Computed values

According to GGA-PBE, ZrTaCN (R3m, no. 160) has a unit-cell volume (hexagonal axes, Z = 3) of 141.1 Å³.
According to r²SCAN, HgAl₄Sb₄Te (Cm, no. 8) has a unit-cell volume of 611.2 Å³ and a number of atoms in the cell of 20.
According to r2SCAN+SOC, LiGe₂As₃ (Imm2, no. 44) has a unit-cell volume of 276.1 Å³, a number of formula units Z of 2 and a volume per atom of 23.01 Å³.
According to r2SCAN+rVV10, Mg2InTe2I3 (P3m1) has a unit-cell volume (Z = 1) of 275.4 Å³.